Computed values

When BiSc3Te2 in Immm is calculated with Eliashberg theory (on r2SCAN's linear response, with PBEsol's spin-orbit correction), the γ (r2SCAN, with SOC correction if any) is 13.02 mJ/(mol K²), the r2SCAN superconducting critical temperature from the anisotropic Eliashberg equations with any spin–orbit coupling (SOC) correction applied is 0.7 K, the λ is 0.46, the superconducting T_c within the isotropic approximation to Eliashberg theory is 0.6 K, the clean-limit London penetration depth (r2SCAN, with any spin-orbit correction) is 58 nm and the clean-limit coherence length is 770 nm.

We ran r2SCAN shifted to the HSE06 gap on HfSnF6 in Fm-3m and found that its absorption threshold for vertical transitions at α = 10 μm⁻¹ is 6.07 eV, its direct absorption coefficient at 589 nm is 0.00 per μm and its η_max of an ideal 0.5 μm thick solar cell (direct transitions only) is 0.0 %.

We ran r2SCAN + SOC on potassium cadmium rhodium fluoride (KCd2RhF8) in P2/m and found that its valence-band spin-orbit splitting Δ_SO is 0.23 eV, its spin splitting of the valence band is 0.00 meV, its valence-band linear Rashba/Dresselhaus spin-splitting coefficient is 0.00 eV Å, its conduction band spin-splitting energy is 0.00 meV and its spin-splitting coefficient α for conduction electrons is 0.00 eV Å.

We ran r²SCAN on intermetallic ScGa6Al2 in P21/c and found that its spectral width of the hyperbolic regime is 0.00 eV and its average interband ε₂ between 800 and 2500 nm is 90.

When lead zirconium titanium oxide (Pb3Zr2TiO9) in Cm is calculated with r²SCAN (remark: signs depend on the cell's orientation), the piezoelectric constant d11 is 33.1 pC/N, the piezoelectric constant d12 is 7.8 pC/N, the piezoelectric constant d13 is -24.8 pC/N, the piezoelectric constant d15 is 13.7 pC/N, the piezoelectric constant d24 is -57.8 pC/N and the piezoelectric constant d26 is 213 pC/N.

When a magnesium-on-lutetium substitution (Mg_Lu) in lutetium niobium oxide (LuNbO4) in P2/c (in the growth environment that most promotes this defect) is calculated with r2SCAN with HSE06 band edges (remark: further charges may be stable), the defect formation energy E^f for a mid-gap Fermi level is 0.68 eV.

When K3Mo2Cl9 in P63/m is calculated with r2SCAN+U+rVV10 (remark: elastically unstable), the elastic tensor component C11 is 29.5 GPa, the elastic tensor component C12 is 15.0 GPa, the elastic tensor component C13 is 8.3 GPa, the elastic tensor component C33 is 26.9 GPa and the elastic tensor component C44 is -3.8 GPa.

When Cs2MgBeAs2 in Ibam is calculated with optB86b-vdW, the formation energy per atom is -0.54 eV/atom.